crystal & symmetry & theory & energy above hull [meV/atom] & density [g/cm³] \\
\hline
CoO6Pb2W & C2/m & r2SCAN+U & 19 & 9.78 \\